With SCAN, we obtain for PdTe2Se3 (Pm) (remark: doubtful: it includes the strain energy of another functional's geometry) an energy of mixing ΔE_mix (reference states: PdTe5 and PdSe5, both in space group P2/m) of -47.97 meV atom⁻¹.